DFT results

Within PET-OMat-S (machine-learned potential), B5N4Sb (space group Imm2) (fixed B5N4As cell) is found to have a lowest Γ-point phonon frequency excluding acoustic modes (imaginary reported as negative) of 161.9 1/cm.